DFT results

cryolite-type potassium hexafluoroyttrate in P2₁/c by PET-MAD corrected by r2SCAN, by classical dynamics (remark: an upper limit) => log₁₀ of the MD-simulated 800 K F self-diffusivity D* (defect-free lattice, DFT-corrected machine-learning potential, may be an upper limit) -8.60 cm²/s, logarithm of the fluorine ion conductivity (or its upper limit) in the pristine crystal at 800 K -3.76 log₁₀ of S/cm
Zn₃Pb₈F₂₂ in P1, element: F, temperature: 800, vacancies: 0 by PET-MAD corrected by r2SCAN, by classical dynamics => log₁₀ of the MD-simulated 800 K F self-diffusivity D* (defect-free lattice, DFT-corrected machine-learning potential, may be an upper limit) -6.11 cm²/s, logarithm of the fluorine ion conductivity (or its upper limit) in the pristine crystal at 800 K -0.80 log₁₀ of S/cm, Arrhenius barrier E_act for F diffusion in the ideal crystal, by MD with a DFT-corrected force field 0.65 eV
SnPbBaF₆ in P4/nmm, element: F, temperature: 800, vacancies: 0 by PET-MAD corrected by r2SCAN+rVV10, by classical dynamics => log₁₀ of the MD-simulated 800 K F self-diffusivity D* (defect-free lattice, DFT-corrected machine-learning potential, may be an upper limit) -5.77 cm²/s, logarithm of the fluorine ion conductivity (or its upper limit) in the pristine crystal at 800 K -0.55 log₁₀ of S/cm, Arrhenius barrier E_act for F diffusion in the ideal crystal, by MD with a DFT-corrected force field 0.61 eV